Calculated properties

Within r²SCAN, Sr3GaIrO7 (space group Cm) is found to have a convex hull distance ΔE_hull of 55 meV/atom, a cohesive energy Ec of 5.20 eV atom⁻¹, a D(EF) of 0.28 per eV per atom, a γ_band of 7.9 mJ/(mol K²), a calculated density of 6.69 g/cc and a formation enthalpy with spin-orbit coupling of -2.281 eV atom⁻¹.
Within r²SCAN, YScIrZn (space group F-43m, no. 216) is found to have a convex hull distance ΔE_hull of 85 meV/atom, a cohesive energy Ec of 4.87 eV atom⁻¹, a D(EF) of 0.53 per eV per atom, a γ_band of 5.04 mJ/(mol K²), a calculated density of 8.47 g/cc and a formation enthalpy with spin-orbit coupling of -0.677 eV atom⁻¹.
Within r²SCAN, Dy7Ir2Te2 (space group Imm2, no. 44) (remark: 4f levels left out) is found to have a convex hull distance ΔE_hull of 0.0 meV/atom, a D(EF) of 0.59 per eV per atom, a γ_band of 15.3 mJ/(mol K²), a calculated density of 10.09 g/cc and a formation enthalpy with spin-orbit coupling of -1.055 eV atom⁻¹.
SnPb2SiO8 (space group C2/m, no. 12) was studied in GGA-PBEsol, where its frequency of the lowest Γ-point optical mode (negative values denote imaginary frequencies) equals 65.01 cm-1, its average linear thermal expansion coefficient at room temperature equals 6.002 ×10⁻⁶ K⁻¹, its heat-capacity-weighted average of the mode Grüneisen parameters at room temperature equals 1.097, its isobaric heat capacity at room temperature equals 229.3 J/(mol K) and its entropy S at T = 298.15 K equals 235.7 J/(mol K).
LaMn2Si (space group R3m) was studied in r²SCAN, where its convex hull distance ΔE_hull equals 63 meV/atom, its cohesive energy Ec equals 4.16 eV atom⁻¹, its D(EF) equals 0.48 per eV per atom, its γ_band equals 4.52 mJ/(mol K²) and its calculated density equals 5.53 g/cc.
tantalum borate (TaBO4) (space group I4_1/amd, no. 141) was studied in a learned potential, quasi-harmonic to first order, at constant pressure, without any electrons' part, on a structure that the potential relaxed and DFT didn't, where its heat capacity at constant pressure at 300 K by a learned potential equals 88.2 J/(mol K).
Within a learned potential, harmonic, at constant volume, without any electrons' part, on a structure that the potential relaxed and DFT didn't, Ca2Cu2Si3 (space group Cmcm, no. 63) is found to have a MLIP harmonic CV(298 K) of 158.9 J/(mol K).
Within PBEsol+DMFT, Ta2Cr (space group I4/mmm, no. 139) is found to have a Sommerfeld coefficient of 9.843 mJ/(mol K²).
Within PBEsol+DMFT, FeWSe4 (space group P2/c, no. 13) is found to have a Sommerfeld coefficient of 11.490 mJ/(mol K²).
Within r²SCAN, IrO(PO4) (space group C2/c) is found to have a convex hull distance ΔE_hull of 7 meV/atom, a cohesive energy Ec of 5.03 eV atom⁻¹, a D(EF) of 0.24 per eV per atom, a γ_band of 3.99 mJ/(mol K²), a calculated density of 6.01 g/cc and a formation enthalpy with spin-orbit coupling of -1.519 eV atom⁻¹.
Within r2SCAN+rVV10, Ca3In2As4 (space group Pnnm) is found to have a heat capacity at constant volume (50 K) of 76.5 J/(mol K), a heat capacity at constant volume (100 K) of 154.8 J/(mol K), a heat capacity at constant volume (200 K) of 202.5 J/(mol K), a heat capacity at constant volume (298 K) of 214.2 J/(mol K), a heat capacity at constant volume (600 K) of 222.3 J/(mol K) and a heat capacity at constant volume (1000 K) of 223.2 J/(mol K).
Within r²SCAN, Cd2Ge2AsP3 (space group C2, no. 5) is found to have a vibrational entropy at 50 K of 34.4 J/(mol K), a vibrational entropy at 100 K of 89.6 J/(mol K), a vibrational entropy at 200 K of 184.0 J/(mol K), a vibrational entropy at 298 K of 252.8 J/(mol K), a vibrational entropy at 600 K of 384.8 J/(mol K) and a vibrational entropy at 1000 K of 485.6 J/(mol K).